Calculated properties

We ran r2SCAN meta-GGA on Hf2Fe5B4 (Fmmm) and found that its states at Fermi level with spin-orbit coupling is 0.48 per eV per atom and its cohesive energy with spin-orbit coupling is 5.77 eV/atom.
We ran r2SCAN meta-GGA on HfZr₅Si₄ (P4/m, #83) and found that its states at Fermi level with spin-orbit coupling is 0.73 per eV per atom and its cohesive energy with spin-orbit coupling is 6.18 eV/atom.
When SrMg₁₁Pt (C2/m, #12) is calculated with r2SCAN meta-GGA, the states at Fermi level with spin-orbit coupling is 0.54 per eV per atom.
We ran r2SCAN meta-GGA on La₁₂Al₅Sn (Immm, #71) and found that its states at Fermi level with spin-orbit coupling is 0.86 per eV per atom.
We ran r2SCAN+rVV10 on BaCaAu₄Bi₂ (R3̄m, #166) and found that its states at Fermi level with spin-orbit coupling is 0.40 per eV per atom.
We ran r2SCAN meta-GGA on SrIrAs (I41md) and found that its states at Fermi level with spin-orbit coupling is 0.42 per eV per atom.
When BaAu2Ga (Pmmn) is calculated with r2SCAN meta-GGA, the states at Fermi level with spin-orbit coupling is 0.46 per eV per atom.
We ran r2SCAN meta-GGA on Rh₃In₃Sn (R3̄m, #166) and found that its states at Fermi level with spin-orbit coupling is 0.44 per eV per atom.
When MgCrTeO₆ (P3̄1c, #163) is calculated with r2SCAN meta-GGA, the states at Fermi level with spin-orbit coupling is 0.26 per eV per atom.
We ran r2SCAN meta-GGA on TlIrOsO6 (Imma) and found that its states at Fermi level with spin-orbit coupling is 0.51 per eV per atom.
When RuRh4Pt4 (I4/mmm) is calculated with r2SCAN meta-GGA, the states at Fermi level with spin-orbit coupling is 1.33 per eV per atom and the cohesive energy with spin-orbit coupling is 5.33 eV/atom.
We ran r2SCAN meta-GGA on HfRuSn (Pnma) and found that its states at Fermi level with spin-orbit coupling is 0.18 per eV per atom.
When TaAuAl₂ (P4/mmm, #123) is calculated with r2SCAN meta-GGA, the states at Fermi level with spin-orbit coupling is 0.34 per eV per atom.
We ran r2SCAN+rVV10 on Ba₃Pd₂Sb₄ (C2/m, #12) and found that its states at Fermi level with spin-orbit coupling is 0.36 per eV per atom.
We ran r2SCAN meta-GGA on DyAu2Al2 (P4/nmm) and found that its states at Fermi level with spin-orbit coupling is 0.39 per eV per atom.
We ran r2SCAN meta-GGA on HoAu₃Al₇ (R3̄c, #167) and found that its states at Fermi level with spin-orbit coupling is 0.18 per eV per atom.
When Ca₄Sb₂N (I4/mmm, #139) is calculated with r2SCAN+rVV10, the states at Fermi level with spin-orbit coupling is 0.42 per eV per atom.
When Hf₃CuAl₃Ge₂ (P6̄2m, #189) is calculated with r2SCAN meta-GGA, the states at Fermi level with spin-orbit coupling is 0.12 per eV per atom.
We ran r2SCAN meta-GGA on TlPd₂F₈ (C2/c, #15) and found that its states at Fermi level with spin-orbit coupling is 0.20 per eV per atom.
We ran r2SCAN meta-GGA on Sr3Sn4 (Immm) and found that its states at Fermi level with spin-orbit coupling is 0.42 per eV per atom.
We ran r2SCAN meta-GGA on Ag₄GaSn (Imma, #74) and found that its states at Fermi level with spin-orbit coupling is 0.29 per eV per atom.
When RhBi₄ (P4/nbm, #125) is calculated with r2SCAN+rVV10, the states at Fermi level with spin-orbit coupling is 0.41 per eV per atom.
When ZrTa2Tc3 (P4/mmm) is calculated with r2SCAN meta-GGA, the states at Fermi level with spin-orbit coupling is 0.48 per eV per atom.
We ran r2SCAN meta-GGA on Hf₃Co₂Cu₃ (P6̄2m, #189) and found that its states at Fermi level with spin-orbit coupling is 0.69 per eV per atom and its cohesive energy with spin-orbit coupling is 5.04 eV/atom.
When Ba₃HfP₃ (P2₁/c, #14) is calculated with r2SCAN+rVV10, the states at Fermi level with spin-orbit coupling is 0.26 per eV per atom.
When Hf₃Zr₂Co₂ (C2/m, #12) is calculated with r2SCAN meta-GGA, the states at Fermi level with spin-orbit coupling is 0.86 per eV per atom and the cohesive energy with spin-orbit coupling is 5.69 eV/atom.
We ran r2SCAN+rVV10 on Ni₃GeTe₂ (P6₃/mmc, #194) and found that its states at Fermi level with spin-orbit coupling is 0.57 per eV per atom.